First-principles data

TaCu [P4/mmm] | DFT (r2SCAN) | volume of the unit cell (Z = 1): 29.65 Å³
germanium ditelluride [P41212] | r2SCAN+rVV10 | volume of the unit cell: 400.5 Å³ | number of atoms in the cell: 12
TlYSn2S4 [R3m] | DFT (r2SCAN) | volume of the unit cell (hexagonal axes, 24 atoms): 627.1 Å³ | volume per atom: 26.13 Å³
K3H3BrCl2I3 [P1] | DFT (r2SCAN) | volume of the unit cell (Z = 1): 452.1 Å³ | volume per atom: 37.67 Å³
trizinc diantimonide [Pn-3m] | PET-OMat-S (machine-learned potential) | volume of the unit cell (10 atoms): 263.4 Å³
Tm2Cr5Ni12 [R-3m] | DFT (PBE) | volume of the unit cell (hexagonal axes): 718.8 Å³ | number of atoms in the cell: 57 | volume per atom: 12.61 Å³
LaNiAl4 [Cmcm] | DFT (r2SCAN) | volume of the unit cell (24 atoms): 440.4 Å³ | volume per atom: 18.35 Å³
Ca2AgIn [Fm-3m] | DFT (PBEsol) | volume of the unit cell: 412.8 Å³ | number of atoms in the cell: 16
Ba2LaPdO6 [Fm-3m] | DFT (r2SCAN) | volume of the unit cell: 627.2 Å³ | number of formula units Z: 4
MoWN [Pmmn] | MS-B86bl | volume of the unit cell (Z = 2): 72.09 Å³
Sr2TaSnO6 [P4/mmm] | DFT (PBE) | volume of the unit cell: 142.5 Å³ | number of atoms in the cell: 10
Ca2SeTe [R3m] | MACE-MPA-0 (machine-learned potential) | volume of the unit cell (hexagonal axes, 12 atoms): 488.0 Å³ | volume per atom: 40.67 Å³